First-principles data

With DFT-r2SCAN, we obtain for K₄O₈P₂Pd (C2/m, #12) a unit cell volume of 502.2 Å³ and a number of formula units Z of 2. Calculations on Ge2Si (P63/mmc) with SevenNet-0 (machine-learned potential) yield a unit cell volume (Z = 2) of 109.6 Å³.